formula, symmetry, system, functional, result
Sr3Ag4In2, C2/m, -, DFT-r2SCAN, energy above the hull (EAH) 48 meV per atom; cohesion energy 2.76 eV atom⁻¹; N(EF) 0.61 per eV per atom; bare Sommerfeld coefficient 12.96 mJ/(mol K²); ρ 6.18 g/cm3
Ni2Ag3, Immm, in the Ni2Cu3 lattice, PBEsol+DMFT, coefficient of the T-linear term in the electronic heat capacity 9.915 mJ/(mol K²)
LaAgIn5, P4/mmm, -, DFT-r2SCAN, energy above the hull (EAH) 11 meV per atom; cohesion energy 3.04 eV atom⁻¹; N(EF) 0.44 per eV per atom; bare Sommerfeld coefficient 7.28 mJ/(mol K²); ρ 7.53 g/cm3
A15 Nb3Rh, -, -, DFT-PBEsol, average linear CTE at 300 K 5.674 10⁻⁶/K; Grüneisen γ(300 K) 1.550; Cp(300 K) 97.60 J/(mol K); entropy at 298.15 K 133.24 J/(mol K)